Crystal  Space group  Method  Computed band gap in the presence of spin-orbit coupling [eV]
Bi<sub>3</sub>Pt<sub>2</sub>Sr<sub>3</sub>  Cmcm, #63  r²SCAN+rVV10  0.00